{"formula": "Na₅TlO₄", "sg": "#61", "xc": "DFT (r2SCAN)", "hole effective mass along the c axis [m0]": 32, "a-axis hole mass m_h,a [m0]": 33, "hole mass along the b-axis [m0]": 34}